According to r²SCAN, orthorhombic BaRuAl$_{4}$ (space group Pmma, #51) has a nearest-neighbour bond length d(Ru–Al) of 2.38 Å and a nearest-neighbour bond length d(Ba–Al) of 3.42 Å.